Crystal, Symmetry, Theory, Result
Li₂O₂ (dilithium peroxide), P-6m2, r²SCAN, ordinary refractive index 1.552; refractive index for light polarized along the c axis 1.843
CdAlSbTe, R3m, r²SCAN, ordinary refractive index 2.973; refractive index for light polarized along the c axis 3.034
K₃B₃O₄(OH)₄·2H₂O, Cmc2₁, r²SCAN, refractive index for light polarized along the a axis 1.539; refractive index for light polarized along the b axis 1.536; refractive index for light polarized along the c axis 1.494
YIn(AsO₄)₂, I-4m2, r²SCAN, ordinary refractive index 1.837; refractive index for light polarized along the c axis 1.964
Mg₂SiSe₄, I-42m, r2SCAN and r2SCAN+rVV10, ordinary refractive index 2.149; refractive index for light polarized along the c axis 2.152
Ga₂AlAsSe₃, Cm, r²SCAN, "index of refraction (polarization at polar angle 72° from z, azimuth 0° from x) 2.674; index of refraction (polarization at polar angle 18° from z, azimuth 180° from x) 2.705; refractive index for light polarized along the b axis 2.738"